r2SCAN+U gives sodium strontium iron fluoride (NaSrFeF6) (P2_12_12_1) a lattice vibrational entropy at 50 K of 23.4 J/(mol K), a lattice vibrational entropy at 100 K of 72.9 J/(mol K), a lattice vibrational entropy at 200 K of 166.5 J/(mol K), a lattice vibrational entropy at 298 K of 239.4 J/(mol K), a lattice vibrational entropy at 600 K of 384.3 J/(mol K) and a lattice vibrational entropy at 1000 K of 495.9 J/(mol K).
DFT-r2SCAN predicts that Ti5GeSb2 (I4/mcm) has a hull distance of 0.0 meV per atom, a cohesive energy of the solid of 4.71 eV per atom, an electronic density of states at the Fermi level N(E_F) of 0.80 per eV per atom, a γ_band of 15.12 mJ/(mol K²), a D_calc of 6.57 g/cm^3 and an E_form (SOC) of -0.656 eV per atom.
DFT-r2SCAN gives Sn2GeSiO8 (Cmmm) a lowest zone-centre optic mode frequency (negative when imaginary) of 130.3 cm-1, a directionally averaged linear coefficient of thermal expansion (CTE) at room temperature of 4.095 10⁻⁶/K, a macroscopic Grüneisen parameter at room temperature of 1.070, a C_P(T = 300 K) of 207.1 J/(mol K) and an entropy at 298.15 K of 171.0 J/(mol K).
DFT-r2SCAN gives intermetallic AuZn2Ga8 (C2/m) a hull distance of 105 meV per atom, a cohesive energy of the solid of 2.60 eV per atom, an electronic density of states at the Fermi level N(E_F) of 0.28 per eV per atom, a γ_band of 7.2 mJ/(mol K²), a D_calc of 7.20 g/cm^3 and an E_form (SOC) of 0.036 eV per atom.
DFT-r2SCAN predicts that intermetallic TiCd (P4/nmm) has a hull distance of 0.0 meV per atom, a cohesive energy of the solid of 2.95 eV per atom, an electronic density of states at the Fermi level N(E_F) of 0.58 per eV per atom, a γ_band of 2.76 mJ/(mol K²) and a D_calc of 7.08 g/cm^3.
DFT-r2SCAN gives silver gallium aluminum sulfide (AgGaAl4S8) (P-42m) a heat capacity at 50 K and constant volume of 67 J/(mol K), a heat capacity at 100 K and constant volume of 151 J/(mol K), a heat capacity at 200 K and constant volume of 256 J/(mol K), a heat capacity at 298 K and constant volume of 300 J/(mol K), a heat capacity at 600 K and constant volume of 335 J/(mol K) and a heat capacity at 1000 K and constant volume of 344 J/(mol K).
DFT-r2SCAN gives intermetallic LaCo4Ga (P6/mmm) a hull distance of 96 meV per atom, a cohesive energy of the solid of 4.41 eV per atom, an electronic density of states at the Fermi level N(E_F) of 0.71 per eV per atom, a γ_band of 10.08 mJ/(mol K²) and a D_calc of 8.06 g/cm^3.
DFT-r2SCAN gives intermetallic Sr6MgAl (I4/mmm) a hull distance of 48 meV per atom, a cohesive energy of the solid of 2.05 eV per atom, an electronic density of states at the Fermi level N(E_F) of 0.74 per eV per atom, a γ_band of 14.00 mJ/(mol K²) and a D_calc of 2.68 g/cm^3.
PBEsol+DMFT predicts that intermetallic Ti2CoAl3 (R-3m) (at 4 GPa) has a Sommerfeld parameter γ of 17.316 mJ/(mol K²).
DFT-r2SCAN gives intermetallic YNiZn (P-62m) a hull distance of 12 meV per atom, a cohesive energy of the solid of 3.84 eV per atom, an electronic density of states at the Fermi level N(E_F) of 0.75 per eV per atom, a γ_band of 5.28 mJ/(mol K²) and a D_calc of 6.69 g/cm^3.
r2SCAN+rVV10 gives zirconium titanium telluride (Zr2TiTe6) (C2/m) a hull distance of 12 meV per atom, a cohesive energy of the solid of 4.51 eV per atom, an electronic density of states at the Fermi level N(E_F) of 0.29 per eV per atom, a γ_band of 6.21 mJ/(mol K²), a D_calc of 6.18 g/cm^3 and an E_form (SOC) of -0.965 eV per atom.
PBEsol+DMFT gives VW4S9Te (R3m) a Sommerfeld parameter γ of 11.94 mJ/(mol K²).
r2SCAN, harmonic, at constant volume gives Cu2HgGeSeS3 (Cm) a r²SCAN-calculated harmonic lattice heat capacity C_v at 298 K of 184.8 J/(mol K).
r2SCAN, harmonic gives delafossite CuGaO2 (R-3m) (element: Cu) an upper edge divided by lower edge of the lowest-frequency gap in the r2SCAN phonon spectrum (set to 1 without a gap) of 1.11, a r2SCAN ZPE of 65.2 meV per atom, a DFT (r2SCAN) vibrational entropy at T = 298 K of 81.6 J/(mol K), a Cu phonon band center from r2SCAN of 166 cm-1, a r²SCAN average force constant of copper of 169 N/m and a square root of the one-axis MSD of copper atoms at 0 K calculated with the r²SCAN functional of 0.0471 Å. Experimentally, CuGaO2 (R-3m) has a standard entropy of 83.3 J/(mol K) (298 K).
PBEsol+DMFT predicts that intermetallic MoWAl2Co4 (Amm2) has a Sommerfeld parameter γ of 27.632 mJ/(mol K²).
PBEsol+DMFT gives intermetallic NbAu2 (P6/mmm) a Sommerfeld parameter γ of 2.388 mJ/(mol K²).
DFT-r2SCAN predicts that Ti6BiN (R-3m) has a hull distance of 74 meV per atom, a cohesive energy of the solid of 4.96 eV per atom, an electronic density of states at the Fermi level N(E_F) of 0.68 per eV per atom, a γ_band of 12.88 mJ/(mol K²), a D_calc of 6.45 g/cm^3 and an E_form (SOC) of -0.552 eV per atom.
DFT-r2SCAN gives potassium scandium oxide (KScO2) (R-3m) a lattice vibrational entropy at 50 K of 3.2 J/(mol K), a lattice vibrational entropy at 100 K of 16.8 J/(mol K), a lattice vibrational entropy at 200 K of 52.0 J/(mol K), a lattice vibrational entropy at 298 K of 82.0 J/(mol K), a lattice vibrational entropy at 600 K of 144.8 J/(mol K) and a lattice vibrational entropy at 1000 K of 194.0 J/(mol K).
PBEsol+DMFT gives scandium titanium boride (ScTiB4) (Immm) a Sommerfeld parameter γ of 3.480 mJ/(mol K²).
DFT-r2SCAN gives CaTc2F11 (I4/mcm) a hull distance of 17 meV per atom, a cohesive energy of the solid of 4.48 eV per atom, an electronic density of states at the Fermi level N(E_F) of 0.54 per eV per atom, a γ_band of 17.8 mJ/(mol K²) and a D_calc of 3.67 g/cm^3.
DFT-r2SCAN predicts that intermetallic SrAu9Zn3 (C2/m) has a hull distance of 0.0 meV per atom, a cohesive energy of the solid of 3.18 eV per atom, an electronic density of states at the Fermi level N(E_F) of 0.29 per eV per atom, a γ_band of 8.8 mJ/(mol K²), a D_calc of 14.46 g/cm^3 and an E_form (SOC) of -0.338 eV per atom.
DFT-r2SCAN gives intermetallic GdCoRu (Imma) a hull distance of 0.0 meV per atom, a cohesive energy of the solid of 5.22 eV per atom, an electronic density of states at the Fermi level N(E_F) of 0.92 per eV per atom, a γ_band of 6.51 mJ/(mol K²) and a D_calc of 10.36 g/cm^3.
DFT-r2SCAN predicts that BaSi2B2O8 (Pnma) has a heat capacity at 50 K and constant volume of 26 J/(mol K), a heat capacity at 100 K and constant volume of 66 J/(mol K), a heat capacity at 200 K and constant volume of 135 J/(mol K), a heat capacity at 298 K and constant volume of 187 J/(mol K), a heat capacity at 600 K and constant volume of 269 J/(mol K) and a heat capacity at 1000 K and constant volume of 302 J/(mol K).
PBEsol+DMFT predicts that MgCdRh8Zn4Si2 (I4/mmm) has a Sommerfeld parameter γ of 14.29 mJ/(mol K²).
DFT-PBEsol gives SiS2 (Cc) a lowest zone-centre optic mode frequency (negative when imaginary) of 54.77 cm-1, a directionally averaged linear coefficient of thermal expansion (CTE) at room temperature of 11.37 10⁻⁶/K, a macroscopic Grüneisen parameter at room temperature of 0.577, a C_P(T = 300 K) of 62.10 J/(mol K) and an entropy at 298.15 K of 74.28 J/(mol K). As measured, SiS2 (Ibam) has a heat capacity of 77.5 J/(mol K) (298 K) and a standard entropy of 80.3 J/(mol K) (298 K).
PBEsol+DMFT gives RuGa2Al6 (P-62m) a Sommerfeld parameter γ of 5.895 mJ/(mol K²).
DFT-r2SCAN gives aragonite-type LaBO3 a heat capacity at 50 K and constant volume of 14.5 J/(mol K), a heat capacity at 100 K and constant volume of 40.5 J/(mol K), a heat capacity at 200 K and constant volume of 68.0 J/(mol K), a heat capacity at 298 K and constant volume of 83.5 J/(mol K), a heat capacity at 600 K and constant volume of 107.0 J/(mol K) and a heat capacity at 1000 K and constant volume of 117.0 J/(mol K).
DFT-r2SCAN gives intermetallic TaPd6Sn (P4/mmm) a hull distance of 14 meV per atom, a cohesive energy of the solid of 4.96 eV per atom, an electronic density of states at the Fermi level N(E_F) of 0.43 per eV per atom, a γ_band of 8.16 mJ/(mol K²), a D_calc of 12.46 g/cm^3 and an E_form (SOC) of -0.479 eV per atom.
DFT-r2SCAN gives intermetallic HfTi2Ru (P4/mmm) a hull distance of 73 meV per atom, a cohesive energy of the solid of 5.87 eV per atom, an electronic density of states at the Fermi level N(E_F) of 0.94 per eV per atom, a γ_band of 8.84 mJ/(mol K²), a D_calc of 9.21 g/cm^3 and an E_form (SOC) of -0.370 eV per atom.
DFT-r2SCAN gives CuAs2O6 (P4_2/mnm) a hull distance of 96 meV per atom, a cohesive energy of the solid of 4.03 eV per atom, an electronic density of states at the Fermi level N(E_F) of 0.10 per eV per atom, a γ_band of 2.25 mJ/(mol K²) and a D_calc of 5.95 g/cm^3.
DFT-r2SCAN predicts that intermetallic MgRhZn (Amm2) has a hull distance of 17 meV per atom, a cohesive energy of the solid of 3.31 eV per atom, an electronic density of states at the Fermi level N(E_F) of 0.24 per eV per atom, a γ_band of 1.68 mJ/(mol K²) and a D_calc of 7.31 g/cm^3.
r2SCAN+rVV10 predicts that cobalt indium titanium sulfide (CoInTiS3) (P2_1/m) has a lattice vibrational entropy at 50 K of 27.0 J/(mol K), a lattice vibrational entropy at 100 K of 67.2 J/(mol K), a lattice vibrational entropy at 200 K of 138.0 J/(mol K), a lattice vibrational entropy at 298 K of 190.2 J/(mol K), a lattice vibrational entropy at 600 K of 289.2 J/(mol K) and a lattice vibrational entropy at 1000 K of 364.8 J/(mol K).